First-principles data

We ran MACE-MPA-0 (machine-learned potential) on PtCoAl (space group C2/m) and found that its unit-cell volume (12 atoms) is 160.3 Å³ and its volume per atom is 13.36 Å³.
When RuNi3Si8 (space group R-3m) is calculated with MACE-MPA-0 (machine-learned potential), the unit-cell volume (hexagonal axes) is 499.6 Å³ and the number of atoms in the cell is 36.